Simulation summary

[DFT-r2SCAN] Sn7Ti3ScSbO16 (space group P2/m, No. 10), (101) surface: adsorption energy of H2O by the try's functional = -0.46 eV